DFT results

CsCuSi$_2$ (P4$_2$/mmc, no. 131) was studied in HSE06, where its unit-cell volume (Z = 2) equals 402.5 Å³.
EuCuCd4 (P-62m) was studied in PBE+U, where its unit-cell volume equals 419.8 Å³ and its number of formula units Z equals 3.
Within r2SCAN+U, Mg2Ni2Ta2O9 (Pbcn) is found to have a unit-cell volume of 641.4 Å³ and a number of formula units Z of 4.
Within PET-OMat-S (machine-learned potential), Mg$_3$YTe$_4$ (Cmmm, no. 65) is found to have a unit-cell volume (Z = 2) of 447.5 Å³ and a volume per atom of 27.97 Å³.
Within PBEsol, CsSrBr$_3$ (Pnma, no. 62) is found to have a unit-cell volume (20 atoms) of 791.7 Å³.
Within PBEsol, CaNiCu$_4$ (P-6m2, no. 187) is found to have a unit-cell volume of 84.65 Å³, a number of atoms in the cell of 6 and a volume per atom of 14.11 Å³.
Within OFR2, InAl3As2P2 (P3m1) is found to have a unit-cell volume of 182.0 Å³ and a number of formula units Z of 1.
Sr2LaTaN4 (C2/m) was studied in MACE-MPA-0 (machine-learned potential), where its unit-cell volume (Z = 2) equals 253.5 Å³ and its volume per atom equals 15.85 Å³.